formula, symmetry, theory, result
MgSr2SbAs, Cmc21, r²SCAN+rVV10, field gradient Vzz (Mg) -0.96 ×10²¹ V/m²; field gradient's asymmetry (Mg) 0.58; quadrupole coupling size (Mg) 4.61 MHz; highest NQR line (Mg) 1.31 MHz; field gradient Vzz (Sb) -12.1 ×10²¹ V/m²; field gradient's asymmetry (Sb) 0.72
Nb5Ta, Cmmm, r²SCAN, field gradient Vzz (Ta) -0.53 ×10²¹ V/m²; field gradient's asymmetry (Ta) 0.84; quadrupole coupling size (Ta) 40.8 MHz; highest NQR line (Ta) 8.09 MHz
Ba2CrSe4, Pnma, r²SCAN+rVV10, field gradient Vzz (Cr) 0.60 ×10²¹ V/m²; field gradient's asymmetry (Cr) 0.05; quadrupole coupling size (Cr) 2.17 MHz; highest NQR line (Cr) 1.08 MHz
CsLaMgSe3, Cmcm, r²SCAN+rVV10, field gradient Vzz (Cs) 2.82 ×10²¹ V/m²; field gradient's asymmetry (Cs) 0.01; quadrupole coupling size (Cs) 0.234 MHz; highest NQR line (Cs) 0.050 MHz; field gradient Vzz (La) 7.50 ×10²¹ V/m²; field gradient's asymmetry (La) 0.40
C13H15NO6, P-1, r²SCAN+rVV10, field gradient Vzz (N) 2.66 ×10²¹ V/m²; field gradient's asymmetry (N) 0.38; quadrupole coupling size (N) 1.32 MHz; highest NQR line (N) 1.11 MHz
phosgenite-type Pb2CO3Br2, -, r²SCAN, field gradient Vzz (Pb) -19.7 ×10²¹ V/m²; field gradient's asymmetry (Pb) 0.22; field gradient Vzz (C) 2.85 ×10²¹ V/m²; field gradient's asymmetry (C) 0.21
SnBiTlTe3, P21/m, r²SCAN+rVV10, field gradient Vzz (Tl) 12.2 ×10²¹ V/m²; field gradient's asymmetry (Tl) 0.67; field gradient Vzz (Bi) -12.7 ×10²¹ V/m²; field gradient's asymmetry (Bi) 0.27; quadrupole coupling size (Bi) 130 MHz; highest NQR line (Bi) 21.5 MHz
Sr2Zn3Al4Sn, P-4m2, r²SCAN, field gradient Vzz (Sr) 2.64 ×10²¹ V/m²; field gradient's asymmetry (Sr) 0.62; quadrupole coupling size (Sr) 19.5 MHz; highest NQR line (Sr) 3.14 MHz; field gradient Vzz (Sn) -10.4 ×10²¹ V/m²; field gradient's asymmetry (Sn) 0.00
BiPdBaSb, Cmcm, r²SCAN+rVV10, field gradient Vzz (Ba) 1.94 ×10²¹ V/m²; field gradient's asymmetry (Ba) 0.36; quadrupole coupling size (Ba) 11.1 MHz; highest NQR line (Ba) 5.65 MHz; field gradient Vzz (Pd) 2.13 ×10²¹ V/m²; field gradient's asymmetry (Pd) 0.68
Ir7Ti4Si6, Im-3m, r²SCAN, field gradient Vzz (Ti) 10.5 ×10²¹ V/m²; field gradient's asymmetry (Ti) 0.00; quadrupole coupling size (Ti) 62.9 MHz; highest NQR line (Ti) 13.5 MHz
Mn2CrTi3P6O24, R3, r²SCAN+U, field gradient Vzz (Cr) 0.55 ×10²¹ V/m²; field gradient's asymmetry (Cr) 0.00; quadrupole coupling size (Cr) 2.00 MHz; highest NQR line (Cr) 0.998 MHz
SrNi4As3, P4/mmm, r²SCAN, field gradient Vzz (Sr) -1.64 ×10²¹ V/m²; field gradient's asymmetry (Sr) 0.00; quadrupole coupling size (Sr) 12.1 MHz; highest NQR line (Sr) 2.02 MHz; field gradient Vzz (Ni) -1.22 ×10²¹ V/m²; field gradient's asymmetry (Ni) 0.49